Calculated properties

* rhombohedral Sr4CeTh3P8 [R-3m]: r2SCAN+rVV10 Ce–P nearest-neighbor distance 2.88 angstrom, Th–P nearest-neighbor distance 2.91 angstrom, Sr–P nearest-neighbor distance 3.11 angstrom
* tetragonal La4Bi4O3S8F [I-42m]: r2SCAN+rVV10 ε_2^inter(0.5 eV) 20, ε_2^inter(0.75 eV) 9.4, ε_2^inter(1 eV) 2.1, ε_2^inter(1.25 eV) 0.67, ε_2^inter(1.5 eV) 0.38, ε_2^inter(2 eV) 8.5